Compound, Symmetry, Method, Result
AgCrP2O8, "P-1, triclinic", r²SCAN+U, silver 4d density of states at the Fermi energy per eV per silver atom 0.065; chromium 3d density of states at the Fermi energy per eV per chromium atom 0.16; phosphorus 3p density of states at the Fermi energy per eV per phosphorus atom 0.002; oxygen 2p density of states at the Fermi energy per eV per oxygen atom 0.037
FeBa2As2, "Ibam, orthorhombic", r²SCAN+rVV10, barium 5d density of states at the Fermi energy per eV per barium atom 0.049; iron 3d density of states at the Fermi energy per eV per iron atom 0.079; arsenic 4s density of states at the Fermi energy per eV per arsenic atom 0.00; arsenic 4p density of states at the Fermi energy per eV per arsenic atom 0.095
PtSeCl, P42/mmc, DFT (r2SCAN), platinum 5d density of states at the Fermi energy per eV per platinum atom 0.23; selenium 4p density of states at the Fermi energy per eV per selenium atom 0.26; chlorine 3p density of states at the Fermi energy per eV per chlorine atom 0.051
Cu2Ge2AsP3, "C2, monoclinic", DFT (r2SCAN), copper 3d density of states at the Fermi energy per eV per copper atom 0.40; germanium 4s density of states at the Fermi energy per eV per germanium atom 0.021; germanium 4p density of states at the Fermi energy per eV per germanium atom 0.13; arsenic 4s density of states at the Fermi energy per eV per arsenic atom 0.033; arsenic 4p density of states at the Fermi energy per eV per arsenic atom 0.80; phosphorus 3p density of states at the Fermi energy per eV per phosphorus atom 0.60
GaNbSi, "Cmcm, orthorhombic", DFT (r2SCAN), niobium 4d density of states at the Fermi energy per eV per niobium atom 0.50; gallium 4s density of states at the Fermi energy per eV per gallium atom 0.003; gallium 4p density of states at the Fermi energy per eV per gallium atom 0.086; silicon 3p density of states at the Fermi energy per eV per silicon atom 0.044
Ru2CaCP, "Cmcm, orthorhombic", DFT (r2SCAN), calcium 3d density of states at the Fermi energy per eV per calcium atom 0.21; ruthenium 4d density of states at the Fermi energy per eV per ruthenium atom 0.67; carbon 2p density of states at the Fermi energy per eV per carbon atom 0.13; phosphorus 3p density of states at the Fermi energy per eV per phosphorus atom 0.16
La2YNi2B2N3, I4/mmm, DFT (r2SCAN), lanthanum 5d density of states at the Fermi energy per eV per lanthanum atom 0.49; lanthanum 4f density of states at the Fermi energy per eV per lanthanum atom 0.078; yttrium 4d density of states at the Fermi energy per eV per yttrium atom 0.31; nickel 3d density of states at the Fermi energy per eV per nickel atom 0.75; boron 2p density of states at the Fermi energy per eV per boron atom 0.38; nitrogen 2p density of states at the Fermi energy per eV per nitrogen atom 0.15
InNi8La3, "R3m, rhombohedral", DFT (r2SCAN), lanthanum 5d density of states at the Fermi energy per eV per lanthanum atom 0.43; lanthanum 4f density of states at the Fermi energy per eV per lanthanum atom 0.059; nickel 3d density of states at the Fermi energy per eV per nickel atom 0.51; indium 5s density of states at the Fermi energy per eV per indium atom 0.033; indium 5p density of states at the Fermi energy per eV per indium atom 0.51